tetragonal dicopper sulfide, neutral S monovacancy, under sulfur-rich conditions
functional: r2SCAN
defect formation energy without geometry optimisation: 3.50 eV
change in total magnetic moment: 0.0 μ_B

delafossite copper(I) gallium oxide in R-3m, No. 166, neutral Cu monovacancy, under copper-rich conditions
functional: r2SCAN
defect formation energy without geometry optimisation: 1.38 eV

V5S8 in C2/m, neutral S vacancy, site 4i at 0.01 0 0.32, S-rich
functional: r2SCAN
defect formation energy without geometry optimisation: 3.00 eV
change in total magnetic moment: 0.0 μ_B

Ti8Mo2Ir in C2/m, No. 12, neutral Ir monovacancy, under iridium-rich conditions
functional: r2SCAN
defect formation energy without geometry optimisation: 5.47 eV
change in total magnetic moment: 0.0 μ_B

Ba5Sb4 in Cmce, neutral Sb vacancy, site 8f at 0 0.11 0.61, Sb-rich
functional: r²SCAN+rVV10
defect formation energy without geometry optimisation: 2.63 eV

Mn2CoSn in Imm2, No. 44, neutral Mn monovacancy, 2b position, fractional coordinates (0, 0.5, 0.25), manganese-rich conditions
functional: r2SCAN
defect formation energy without geometry optimisation: 0.82 eV
change in total magnetic moment: 3.3 μ_B

Nb4AlC3 in P6_3/mmc, No. 194, neutral Nb monovacancy, Wyckoff 4e, x = 0, y = 0, z = 0.16, niobium-rich growth conditions
functional: r2SCAN
defect formation energy without geometry optimisation: 4.06 eV
change in total magnetic moment: 0.0 μ_B

HfRuRhSn in F-43m, No. 216, neutral Rh monovacancy, under rhodium-rich conditions
functional: r2SCAN
defect formation energy without geometry optimisation: 1.17 eV

Pt2Ge3 in Pnma, No. 62, neutral Pt monovacancy, 4c position, (x, y, z) = (0.01, 0.25, 0.2), platinum-rich environment
functional: r2SCAN
defect formation energy without geometry optimisation: 2.66 eV
change in total magnetic moment: 0.0 μ_B

X2 phase yttrium oxyorthosilicate, neutral Y monovacancy, at (0.04, 0.24, 0.47), Wyckoff 8f, μ_Y at the Y-rich limit
functional: r2SCAN
defect formation energy without geometry optimisation: 16.50 eV
change in total magnetic moment: 1 μ_B

Th3Au3Pb4 in I-43d, No. 220, neutral Pb monovacancy, under lead-rich conditions
functional: r2SCAN
remark: ends as Au on Pb's site beside a vacancy of Au
defect formation energy without geometry optimisation: 1.89 eV

Te3SeO8 in P-1, No. 2, neutral O monovacancy, Wyckoff position 2i (0.32, 0.36, 0.07), O-rich limit
functional: r²SCAN+rVV10
defect formation energy without geometry optimisation: 2.71 eV
change in total magnetic moment: 0.0 μ_B

AZTS in I-42m, No. 121, neutral Zn monovacancy, under zinc-rich conditions
functional: r2SCAN
defect formation energy without geometry optimisation: 3.56 eV
change in total magnetic moment: 0.0 μ_B

NaIr2P2 in I4/mmm, neutral Ir vacancy, Ir-rich
functional: r2SCAN
defect formation energy without geometry optimisation: 1.71 eV
change in total magnetic moment: 0.0 μ_B

Nd2Co3Al9 in Cmcm, neutral Al vacancy, site 16h at 0.17 0.17 0.57, Al-rich
functional: r2SCAN
defect formation energy without geometry optimisation: 2.85 eV

magnesium ditantalate in P4_2/mnm, No. 136, neutral O monovacancy, 8j site at (0.3, 0.3, 0.32), O-rich conditions
functional: r2SCAN
defect formation energy without geometry optimisation: 7.11 eV
change in total magnetic moment: 0.0 μ_B